Computed values

- Li2CuSb in F-43m: PBEsol unit cell volume 243.7 Å³, number of atoms in the cell 16
- MnNi2 in I4/mmm: PBEsol (remark: not the ground state) conventional cell volume (6 atoms) 61.81 Å³, volume per atom 10.30 Å³
- cesium silver gold sulfide CsAgAu2S2 in C2/m, #12: r²SCAN+rVV10 conventional cell volume (Z = 2) 335.3 Å³, volume per atom 27.94 Å³
- Bi6Se2S4Te3 in Cm, #8: HSE06+D3 unit-cell volume (30 atoms) 884.0 Å³, volume per atom 29.47 Å³
- Rh2Cd2RbKCl12 in C2, #5: r2SCAN cell volume V 1036 Å³, number of formula units Z 2
- In2Mg2S3Te2 in P-3m1, #164: PET-OMat-S+D3(BJ) (machine-learned potential) volume of the conventional unit cell 230.7 Å³, number of formula units Z 1
- LaYCu2In6 in Amm2: PBEsol cell volume 452.5 Å³, number of atoms in the cell 20
- indium aluminum nitride In2Al3N5 in R-3m, #166: PBEsol unit cell volume (hexagonal axes, 30 atoms) 299.8 Å³, volume per atom 9.992 Å³
- Zn3SeTe2 in Imm2: Stillinger-Weber (force field) unit cell volume 317.3 Å³, number of atoms in the cell 12
- HfZrN2 in P-6m2: PET-MAD-S 1.6 (machine-learned potential) unit cell volume 47.08 Å³, number of atoms in the cell 4
- Y2Ir12Si7 in P-3: r2SCAN unit cell volume (21 atoms) 314.4 Å³
- MgCrPCl in Pmm2: SevenNet-l3i5 (machine-learned potential) unit cell volume 91.66 Å³, number of atoms in the cell 4, volume per atom 22.91 Å³